First-principles data

r2SCAN+rVV10 with HSE06 band edges run on Mg₂BrCl₃ (space group R3̄m, rhombohedral), point defect V_Cl (remark: further charges may be stable) finished: zero phonon line (hole capture at charge 0) = 4.45 eV, relaxation energy (hole capture at charge 0) = 1.52 eV, mean phonon energy (hole capture at charge 0) = 30 meV, lower bound on the Huang Rhys factor (hole capture at charge 0) = 50.3, classical barrier to nonradiative capture (hole capture at charge 0) = 1.41 eV, emission peak if radiative (hole capture at charge 0) = 2.93 eV